{"formula": "BiN2F5", "sg": "Immm", "case": "+1.5% biaxial strain in the (100) plane", "xc": "HSE06+D3", "computed lowest direct bandgap [eV]": 4.692, "E_strain [meV per atom]": -0.596, "direction-averaged in-plane stress σip (positive for tension) [GPa]": 0.200}
{"formula": "AgZnRhF6", "sg": "P-31c", "xc": "r2SCAN meta-GGA", "Vzz at the Rh nucleus [×10²¹ V/m²]": -2.21, "asymmetry parameter of the electric field gradient at Rh": 0.00, "Vzz at the F nucleus [×10²¹ V/m²]": 12.3, "asymmetry parameter of the electric field gradient at F": 0.86}
{"formula": "Hf4Se7Te", "sg": "P3m1", "xc": "MACE-MPA-0 (machine-learned potential)", "remark": "doubtful: it includes the strain energy of another functional's geometry", "enthalpy of formation [eV per atom]": -1.28}
{"formula": "KAgSeO4", "sg": "P31c", "xc": "HSE06 hybrid DFT", "computed direct gap Eg^dir [eV]": 4.13, "computed band gap with SOC [eV]": 3.70}
{"formula": "In3AlNSb3", "sg": "Amm2", "case": "+4.5% shear strain between [010] and [001]", "xc": "PET-OMAD-S (machine-learned potential)", "lowest zone-center optical phonon frequency (negative if imaginary) [cm^-1]": 21.78}
{"formula": "SrAg9Sn2", "sg": "R-3m", "xc": "r2SCAN meta-GGA", "Bader volume averaged over Sr sites [Å^3]": 19.5, "Bader volume averaged over Ag sites [Å^3]": 19.8, "Bader volume averaged over Sn sites [Å^3]": 26.1}
{"formula": "Cr2Ni6Rh", "sg": "Fmmm", "xc": "r2SCAN meta-GGA", "elastic constant C11 [GPa]": 264, "elastic constant C12 [GPa]": 137, "elastic constant C13 [GPa]": 154, "elastic constant C22 [GPa]": 271, "elastic constant C23 [GPa]": 146, "elastic constant C33 [GPa]": 265}
{"formula": "Ag5IF4", "sg": "C2/m", "xc": "r2SCAN meta-GGA", "Ag 4d PDOS per atom integrated over occupied states": 9.9, "centroid of the occupied Ag 4d PDOS (E_VBM = 0) [eV]": -2.24, "I 5p PDOS per atom integrated over occupied states": 5.3, "centroid of the occupied I 5p PDOS (E_VBM = 0) [eV]": -3.05, "F 2p PDOS per atom integrated over occupied states": 5.7, "centroid of the occupied F 2p PDOS (E_VBM = 0) [eV]": -3.91}
{"formula": "CsCl-type cesium auride", "sg": "Pm-3m", "case": "compare: structure", "xc": "RPBE against the same structure relaxed again", "ΔE (RPBE) relative to the lower-lying structure in the trial report [meV per atom]": 8}
{"formula": "NaSnN", "sg": "P63mc", "xc": "r2SCAN meta-GGA", "computed direct gap Eg^dir [eV]": 1.74}
{"formula": "LaRuGa4", "sg": "Pmma", "xc": "r2SCAN meta-GGA", "La-5d N(EF) per eV per La atom": 0.38, "La-4f N(EF) per eV per La atom": 0.096, "Ru-4d N(EF) per eV per Ru atom": 0.56, "Ga-4s N(EF) per eV per Ga atom": 0.025, "Ga-4p N(EF) per eV per Ga atom": 0.26}
{"formula": "C14H20CaO2", "sg": "Fdd2", "xc": "r²SCAN+rVV10", "electron effective mass along b [m_0]": 2.8, "electron m* (∥ a) [m_0]": 3.8, "c-axis electron effective mass [m_0]": 7.6}
{"formula": "RbAuF4", "sg": "I4/mcm", "xc": "r2SCAN meta-GGA", "convex hull distance ΔE_hull [meV per atom]": 0.0, "crystal binding energy relative to isolated atoms [eV per atom]": 3.24, "calculated density [g/cm^3]": 5.23, "E_form (SOC) [eV per atom]": -1.974, "measured": "density 5.25 g/cm³ (KBrF4 type, powder, X-ray density)"}
{"formula": "copper(I) nitrate", "sg": "R-3c", "xc": "MACE-MPA-0+D3(BJ) (machine-learned potential)", "lowest zone-center optical phonon frequency (negative if imaginary) [cm^-1]": 71.88}
{"formula": "ZnNiP4O12", "sg": "C2/c", "case": "(001) face, outermost layer 2 O, subsurface O, from the bulk band edges", "xc": "r²SCAN+U", "conduction band minimum below the vacuum level [eV]": 4.88}
{"formula": "Bi6MgNb3O18", "sg": "P1", "xc": "HSE06 hybrid DFT", "maximum absolute site-projected moment within O spheres [Bohr magnetons]": 0.23}
{"formula": "MnFeF5", "sg": "C2/c", "xc": "HSE06 hybrid DFT", "largest atom-resolved magnetic moment [Bohr magnetons]": 4.16, "μ0M [T]": 0.00, "energy gain of the FM state over the most stable alternative spin configuration [meV per magnetic atom]": -73}
{"formula": "tetradymite-type Bi2Te2Se", "sg": "R-3m", "case": "holes", "xc": "r²SCAN+SOC", "remark": "The undoped crystal's own electrons and holes change the coefficient by 10 μV/K or more up to 10¹⁸ per cm³ at 300 K, up to 10¹⁹ at 600 K and up to 10²⁰ at 900 K, and the second set's often at heavier doping and lower temperature too. Those values, of which some even have their sign reversed, hang on the gap, and on giving electrons and holes the same relaxation time. r2SCAN usually makes a gap too narrow. HSE06 gives these bands a gap of 0.27 eV", "(PF/τ)_max (300 K) [×10¹⁰ W/(m K² s)]": 20, "(PF/τ)_max (600 K) [×10¹⁰ W/(m K² s)]": 37, "(PF/τ)_max (900 K) [×10¹⁰ W/(m K² s)]": 68}
{"formula": "FrFe(SO4)2", "sg": "P-3", "xc": "r²SCAN+U", "Weiss constant θ [K]": -27}
{"formula": "KSnPS4", "sg": "P21/c", "case": "300 K", "xc": "r2SCAN meta-GGA", "phonon frequency below which 50% of the heat is carried [cm^-1]": 22, "phonon frequency below which 90% of the heat is carried [cm^-1]": 109}
{"formula": "Rb2TlPO4", "sg": "Imm2", "xc": "r2SCAN meta-GGA", "lowest zone-center optical phonon frequency (negative if imaginary) [cm^-1]": 24.63, "one-third of the trace of the high-frequency dielectric tensor": 3.018, "isotropically averaged refractive index n(λ → ∞)": 1.737}
{"formula": "Ca2CuNSe", "sg": "P4/mmm", "xc": "r2SCAN meta-GGA", "computed direct gap Eg^dir [eV]": 1.33}
{"formula": "NiCu3", "sg": "R-3m", "case": "(10-14) face, outermost layer NiCu3, subsurface NiCu3", "xc": "r2SCAN meta-GGA", "local moment on the nickel atoms nearest the surface [Bohr magnetons]": 0.57}
{"formula": "defect chalcopyrite manganese gallium selenide", "xc": "r2SCAN meta-GGA", "Vzz at the Mn nucleus [×10²¹ V/m²]": 1.35, "asymmetry parameter of the electric field gradient at Mn": 0.01, "absolute value of eQV_zz/h at the manganese nucleus [MHz]": 10.8, "highest ν_NQR(Mn) [MHz]": 3.24, "Vzz at the Se nucleus [×10²¹ V/m²]": -21.1, "asymmetry parameter of the electric field gradient at Se": 0.70}